Calculated properties

Crystal	Symmetry	Method	net magnetization [μ_B/atom]
(H3O)MgF3·6H2O	P31c	r2SCAN+D3	0.00